formula  case  theory  remark  result
Im-3m Ta (110) covered by Pnma YF3 (111)  -  r2SCAN+rVV10  this method missed its lab check  bulk static ε_r of the film material along the surface normal 11.2; bulk ε_∞ of the film material along the surface normal 2.57
1T-SiTe2  Cl-on-Te substitution (Cl_Te), substituted fraction x = 1/18  PET-OMat-S (machine-learned potential)  doubtful: it includes the strain energy of another functional's geometry  ΔE_sub -1.4 eV